Simulation summary

r²SCAN+rVV10 run on amorphous Zn51Ga49 oxide (remark: a learned potential made the glass; this method failed its lab check; its conductivities tend to be low) finished: Allen-Feldman thermal conductivity at 300 K = 0.799 W/(m K), thermal diffusivity at 300 K = 0.305 mm²/s
r²SCAN+rVV10 run on glassy S0.48Te0.47Sb0.05 (remark: a learned potential made the glass; this method failed its lab check; its conductivities tend to be low) finished: Allen-Feldman thermal conductivity at 300 K = 0.147 W/(m K), thermal diffusivity at 300 K = 0.116 mm²/s
r²SCAN+rVV10 run on glassy Hf0.83Pb0.12Si0.05O1.88 (remark: a learned potential made the glass; this method failed its lab check; its conductivities tend to be low) finished: Allen-Feldman thermal conductivity at 300 K = 0.721 W/(m K), thermal diffusivity at 300 K = 0.302 mm²/s
r²SCAN+rVV10 run on glassy Ti0.6Si0.2La0.14Hf0.06O1.93 (remark: a learned potential made the glass; this method failed its lab check; its conductivities tend to be low) finished: Allen-Feldman thermal conductivity at 300 K = 0.930 W/(m K), thermal diffusivity at 300 K = 0.385 mm²/s
r²SCAN+rVV10 run on glassy Sb0.4Se0.34Te0.26 (remark: a learned potential made the glass; this method failed its lab check; its conductivities tend to be low) finished: Allen-Feldman thermal conductivity at 300 K = 0.176 W/(m K), thermal diffusivity at 300 K = 0.143 mm²/s
r²SCAN+rVV10 run on glassy silicon-carbon-hydrogen (11 at.% Si, 76 at.% C and 13 at.% H, ρ = 2.675 g/cm³) (remark: a learned potential made the glass; this method failed its lab check; its conductivities tend to be low) finished: Allen-Feldman thermal conductivity at 300 K = 1.43 W/(m K), thermal diffusivity at 300 K = 0.710 mm²/s
r²SCAN+rVV10 run on glassy hafnium aluminum oxynitride (Hf0.58Al0.42O1.608N0.121) (remark: a learned potential made the glass; this method failed its lab check; its conductivities tend to be low) finished: Allen-Feldman thermal conductivity at 300 K = 0.848 W/(m K), thermal diffusivity at 300 K = 0.335 mm²/s
r²SCAN+rVV10 run on glassy C4H (ρ = 2.796 g/cm³) (remark: a learned potential made the glass; the glass is under strong stress; this method failed its lab check; its conductivities tend to be low) finished: Allen-Feldman thermal conductivity at 300 K = 1.96 W/(m K), thermal diffusivity at 300 K = 1.00 mm²/s
r²SCAN+rVV10 run on glassy InZnOx (In:Zn = 50:50) (remark: a learned potential made the glass; this method failed its lab check; its conductivities tend to be low) finished: Allen-Feldman thermal conductivity at 300 K = 0.802 W/(m K), thermal diffusivity at 300 K = 0.306 mm²/s
r²SCAN+rVV10 run on amorphous Y70Al11Zr10Hf9 oxynitride with 12% N (remark: a learned potential made the glass; this method failed its lab check; its conductivities tend to be low) finished: Allen-Feldman thermal conductivity at 300 K = 0.885 W/(m K), thermal diffusivity at 300 K = 0.383 mm²/s
r²SCAN+rVV10 run on glassy silicon-carbon-hydrogen (60 at.% Si, 13 at.% C and 27 at.% H, ρ = 1.908 g/cm³) (remark: a learned potential made the glass; the alloy has partly unmixed; this method failed its lab check; its conductivities tend to be low) finished: Allen-Feldman thermal conductivity at 300 K = 0.517 W/(m K), thermal diffusivity at 300 K = 0.320 mm²/s
r²SCAN+rVV10 run on glassy Hf0.74Ge0.26Ox (remark: a learned potential made the glass; this method failed its lab check; its conductivities tend to be low) finished: Allen-Feldman thermal conductivity at 300 K = 0.765 W/(m K), thermal diffusivity at 300 K = 0.308 mm²/s
r²SCAN+rVV10 run on glassy Si0.62B0.21Zr0.17O1.9 (remark: a learned potential made the glass; this method failed its lab check; its conductivities tend to be low) finished: Allen-Feldman thermal conductivity at 300 K = 0.723 W/(m K), thermal diffusivity at 300 K = 0.413 mm²/s
r²SCAN+rVV10 run on amorphous Hf71Al29 oxynitride with 30% N (remark: a learned potential made the glass; this method failed its lab check; its conductivities tend to be low) finished: Allen-Feldman thermal conductivity at 300 K = 0.814 W/(m K), thermal diffusivity at 300 K = 0.325 mm²/s
r²SCAN+rVV10 run on amorphous Hf82Lu18 oxide (remark: a learned potential made the glass; this method failed its lab check; its conductivities tend to be low) finished: Allen-Feldman thermal conductivity at 300 K = 0.848 W/(m K), thermal diffusivity at 300 K = 0.332 mm²/s
r²SCAN+rVV10 run on glassy Hf0.73Y0.27O1.87 (remark: a learned potential made the glass; this method failed its lab check; its conductivities tend to be low) finished: Allen-Feldman thermal conductivity at 300 K = 0.840 W/(m K), thermal diffusivity at 300 K = 0.341 mm²/s
r²SCAN+rVV10 run on glassy Si0.7La0.25Zr0.05O1.88 (remark: a learned potential made the glass; this method failed its lab check; its conductivities tend to be low) finished: Allen-Feldman thermal conductivity at 300 K = 0.681 W/(m K), thermal diffusivity at 300 K = 0.358 mm²/s
r²SCAN+rVV10 run on glassy Zn0.6Ga0.15Sn0.14In0.11O1.27 (remark: a learned potential made the glass; this method failed its lab check; its conductivities tend to be low) finished: Allen-Feldman thermal conductivity at 300 K = 0.821 W/(m K), thermal diffusivity at 300 K = 0.305 mm²/s
r²SCAN+rVV10 run on glassy Se0.52Sb0.33Sn0.15 (remark: a learned potential made the glass; this method failed its lab check; its conductivities tend to be low) finished: Allen-Feldman thermal conductivity at 300 K = 0.195 W/(m K), thermal diffusivity at 300 K = 0.145 mm²/s
r²SCAN+rVV10 run on glassy hafnium zirconium oxynitride (Hf0.91Zr0.09O0.878N0.748) (remark: a learned potential made the glass; this method failed its lab check; its conductivities tend to be low) finished: Allen-Feldman thermal conductivity at 300 K = 0.823 W/(m K), thermal diffusivity at 300 K = 0.338 mm²/s